First-principles data

SrCaOTe (P63mc) was studied in PBEsol, where its min. optical phonon freq. at Γ (imag. as negative) equals 45.37 cm^-1, its direction-averaged optical dielectric constant equals 4.906 and its direction-averaged n(0) equals 2.215.
CaMgBiH (P4/nmm) was studied in r2SCAN, where its min. optical phonon freq. at Γ (imag. as negative) equals 66.85 cm^-1.
SrCr2F6 (P-31m) was studied in PET-OMat-S (machine-learned potential), where its min. optical phonon freq. at Γ (imag. as negative) equals -427.6 cm^-1.
Within MACE-MPA-0 (machine-learned potential), BaCuTeO6 (No. 149) is found to have a min. optical phonon freq. at Γ (imag. as negative) of 78.49 cm^-1.
KNaCu2Br4 (I222) was studied in PET-OMat-S (machine-learned potential), where its min. optical phonon freq. at Γ (imag. as negative) equals 38.35 cm^-1.
BNbO4 (No. 216) was studied in PBEsol, where its min. optical phonon freq. at Γ (imag. as negative) equals 36.25 cm^-1, its direction-averaged optical dielectric constant equals 2.833, its direction-averaged n(0) equals 1.683 and its birefringence (ne − no) equals 0.000.
MgCuAl (No. 74) was studied in HSE06, where its min. optical phonon freq. at Γ (imag. as negative) equals 103.1 cm^-1.
Within PBEsol, zinc-blende CdS (No. 216) (+2% (111) biaxial strain) is found to have a min. optical phonon freq. at Γ (imag. as negative) of 223.7 cm^-1, a directionally averaged lattice thermal conductivity κL at 300 K of 16.63 W/mK, a basal-plane (⊥ c) lattice thermal conductivity at T = 300 K of 17.13 W/mK, a c-axis κ_lat at 300 K of 15.62 W/mK and an average κL at 300 K (isotopically pure) of 17.47 W/mK. Measurements on unstrained CdS (greenockite, P63mc) find a thermal conductivity of 14 W/(m K) (in the basal plane). Measurements on unstrained CdS (phase not stated) find a thermal conductivity of 0.16 W/(cm K), or 16 W/(m K) (300 K, lattice part) and a thermal conductivity of 0.2 W/(cm K), or 20 W/(m K) (along c, 300 K, lattice part).
Within AM05, Co3Si (No. 221) is found to have a min. optical phonon freq. at Γ (imag. as negative) of 202.0 cm^-1.
LaY2In (Pmm2) was studied in PBEsol, where its min. optical phonon freq. at Γ (imag. as negative) equals 74.92 cm^-1.
Sn3SSe2Te3 (P3m1) (on the lattice of Pt3SSe2Te3) was studied in r2SCAN+rVV10, where its min. optical phonon freq. at Γ (imag. as negative) equals 42.33 cm^-1.
Within PET-OMat-S (machine-learned potential), ZrPtSi (P63mc) is found to have a min. optical phonon freq. at Γ (imag. as negative) of 89.46 cm^-1.
Within SevenNet-0 (machine-learned potential), Cs2LuScS4 (R-3m) is found to have a min. optical phonon freq. at Γ (imag. as negative) of 37.79 cm^-1.
MgIrNiIn (F-43m) was studied in PBEsol, where its min. optical phonon freq. at Γ (imag. as negative) equals 132.6 cm^-1.
TiNbCN (No. 99) was studied in MACE-MPA-0 (machine-learned potential), where its min. optical phonon freq. at Γ (imag. as negative) equals 107.9 cm^-1.
Within PET-OMat-S (machine-learned potential), Ag2CdSnS4 (No. 6) (+3% axial strain in the [100] direction) is found to have a min. optical phonon freq. at Γ (imag. as negative) of 26.75 cm^-1.